DFT results

AuBaGa2 (space group No. 166) was studied in PET-OMat-S (machine-learned potential), where its unit cell volume (hexagonal axes) equals 313.7 Å³, its number of atoms in the cell equals 12 and its volume per atom equals 26.14 Å³.